Task: estimate the HSE result for a (100) slab of AcOCl (P4/nmm, No. 129) (4.2 Å film).
Answer: surface energy 0.49 J/m2

Q: What does r²SCAN give for a (10-10) slab of BeFe$_{4}$Dy (P6/mmm, No. 191)?
A: The surface energy is 1.95 J/m2.

Task: estimate the r²SCAN result for the (001) surface of FeAl3Si2 (Pbcn) (ending in half a plane of Al over Al and Si).
Answer: surface energy 1.45 J/m2

Q: What does vdW-DF3-opt2 give for a (0001) slab of Nb$_{2}$TiS$_{6}$ (P-3m1, No. 164)?
A: The surface energy is 0.23 J/m2.